Q: What does PET-OMAD-S (machine-learned potential) give for TaMoN2 (space group P-6m2)?
A: The incompressibility is 335 GPa.

Task: estimate the r2SCAN meta-GGA result for Pd2In (space group Pnma).
Answer: incompressibility 146 GPa

Experiment gives CdSe (wurtzite, P63mc) a bulk modulus of 53.7 GPa.
Q: What does PET-OMAD-S (machine-learned potential) give for zinc-blende CdSe?
A: The incompressibility is 51 GPa.

Q: What does DFT (PBEsol) give for BiAg4Mg4Sb3 (space group P-43m)?
A: The incompressibility is 65 GPa.

Q: What does r2SCAN+rVV10 give for CdRb6O4 (space group P63mc)?
A: The incompressibility is 37 GPa.

Q: What does DFT (PBE) give for Pt2PrSi2 (space group P4/nmm)?
A: The incompressibility is 147 GPa.

Task: estimate the r2SCAN+rVV10 result for AuPdCs3O4 (space group P1).
Answer: incompressibility 28 GPa

Task: estimate the r2SCAN meta-GGA result for Na2Ge2O5 (space group P21/c).
Answer: incompressibility 42 GPa